We ran DFT (PBEsol) on Mg2STe (R3m, #160) and found that its cell volume V (hexagonal axes) is 330.5 Å³, its number of formula units Z is 3 and its volume per atom is 27.54 Å³.
When Mg2SnGeP4 (I-4, #82) is calculated with r2SCAN meta-GGA, the conventional cell volume is 375.7 Å³ and the number of atoms in the cell is 16.
We ran DFT (PBEsol) on ordered Sb3Te0.5Se1.5 (Pm, #6) and found that its unit cell volume (10 atoms) is 279.2 Å³.
When vanadium(II) bromide (P-3m1, #164) is calculated with PET-OMat-S+D3(BJ) (machine-learned potential) (remark: not the ground state), the volume of the conventional unit cell (Z = 1) is 74.22 Å³.
When Zr3WN6 (Iba2) is calculated with r2SCAN meta-GGA, the unit-cell volume (80 atoms) is 1013 Å³ and the volume per atom is 12.66 Å³.
When PtFe (P4/mmm, #123) is calculated with PET-OMat-S (machine-learned potential), the unit cell volume (Z = 3) is 82.80 Å³.
We ran DFT (PBEsol) on Ba2CaTi3O9 (P-3m1, #164) and found that its volume of the unit cell is 181.9 Å³ and its number of atoms in the cell is 15.
We ran r2SCAN+rVV10 on α-rubidium azide (I4/mcm, #140) and found that its cell volume V is 287.5 Å³ and its number of formula units Z is 4.
When HoMgRuH6 (F-43m, #216) is calculated with r2SCAN meta-GGA, the cell volume (36 atoms) is 318.6 Å³.
When dicalcium silicate (P21/c, #14) is calculated with rigid-ion Morse (force field), the cell volume (Z = 4) is 385.0 Å³.
We ran r2SCAN meta-GGA on SrNp2N4 (Cmcm) and found that its unit-cell volume (Z = 4) is 430.9 Å³ and its volume per atom is 15.39 Å³.
When Sc3Zn7Ga4 (C2/m, #12) is calculated with r2SCAN meta-GGA, the cell volume V (Z = 2) is 455.0 Å³ and the volume per atom is 16.25 Å³.
When Be4MnSe5 (I-4, #82) is calculated with r2SCAN meta-GGA, the unit cell volume is 372.8 Å³ and the number of atoms in the cell is 20.
We ran r2SCAN+D3 on WCl6 (R-3) and found that its unit-cell volume (hexagonal axes, 21 atoms) is 537.8 Å³.
We ran PET-OMAD-S (machine-learned potential) on Ir3Cu (Pmmm, #47) and found that its volume of the unit cell is 53.90 Å³, its number of formula units Z is 1 and its volume per atom is 13.48 Å³.
We ran PET-MAD-S 1.6 (machine-learned potential) on Sr3CaF8 (Pm-3m, #221) and found that its volume of the conventional unit cell is 186.3 Å³ and its number of formula units Z is 1.
When Al2InGaS6 (R3) is calculated with MACE-MPA-0 (machine-learned potential), the unit cell volume (hexagonal axes) is 569.9 Å³ and the number of formula units Z is 3.
We ran r2SCAN meta-GGA on V12CoGe3 (Pmmm) and found that its conventional cell volume is 208.6 Å³ and its number of formula units Z is 1.
We ran HSE06 hybrid DFT on V11Co (Immm, #71) and found that its unit cell volume is 304.4 Å³ and its number of atoms in the cell is 24.
We ran DFT (PBEsol) on barium titanate (P63/mmc, #194) and found that its unit cell volume (20 atoms) is 268.9 Å³.
We ran DFT-LDA on MgCd2ZnTe4 (I-4, #82) and found that its unit-cell volume is 501.3 Å³ and its number of formula units Z is 2.
When C6P2O5 (C2, #5) is calculated with r2SCAN meta-GGA, the unit cell volume (26 atoms) is 330.2 Å³.
When LuTiN2 (R-3m) is calculated with r2SCAN meta-GGA, the unit cell volume (hexagonal axes, 12 atoms) is 134.5 Å³.
We ran r2SCAN meta-GGA on Ni6IrSb (Fm-3m, #225) and found that its cell volume (Z = 4) is 387.2 Å³.
When zirconium silicon telluride (P4/nmm, #129) is calculated with r2SCAN+D4, the volume of the conventional unit cell (6 atoms) is 135.6 Å³.
We ran PET-OMat-S (machine-learned potential) on Hg5Zn2Se7 (I-4m2) and found that its cell volume V is 800.9 Å³ and its number of formula units Z is 2.
We ran r2SCAN meta-GGA on Cs2SbBr6 (Fm-3m, #225) and found that its cell volume is 1322 Å³ and its number of atoms in the cell is 36.
When LaRuIrB2 (I-4m2, #119) is calculated with r2SCAN meta-GGA, the cell volume V (Z = 2) is 158.1 Å³.
When CsNa3Li12Ge4O16 (I4/m, #87) is calculated with r2SCAN meta-GGA, the unit-cell volume (72 atoms) is 802.8 Å³.
When SrMgH4 (Cmc21, #36) is calculated with r2SCAN+rVV10, the conventional cell volume is 293.5 Å³, the number of formula units Z is 4 and the volume per atom is 12.23 Å³.
We ran PET-MAD-S 1.6 (machine-learned potential) on Zn3CdTe4 (P-43m, #215) and found that its unit cell volume is 240.8 Å³ and its number of formula units Z is 1.
We ran PET-OMat-S+D3(BJ) (machine-learned potential) on BaIn2P2 (R-3m, #166) and found that its unit-cell volume (hexagonal axes) is 415.2 Å³, its number of formula units Z is 3 and its volume per atom is 27.68 Å³.